Calculated properties

trigonal ordered Mg0.125Zn0.875O (P3m1, #156) by r²SCAN for the defects, against the other code's G0W0 band edges -> p-type doping limit above G0W0's valence-band top 0.64 eV, n-type doping limit below G0W0's conduction-band bottom -1.70 eV